Calculated properties

Within DFT (r2SCAN), CaAu2F8 (space group #58) is found to have a density-of-states mass of conduction electrons of 12 m_e, an electron effective density of states (Nc) at 300 K of 1e+21 per cm³, an E_CB2 − E_CB1 of 0.00 eV, an effective mass of a hole (m*_h) of 12 m_e, a hole DOS mass m_dh of 23 m_e and an effective density of states for holes at T = 300 K of 2.7e+21 per cm³.
Ta2CuSi (space group #38) was studied in DFT (r2SCAN), where its shortest Cu–Si distance equals 2.26 Å and its shortest Ta–Cu distance equals 2.61 Å.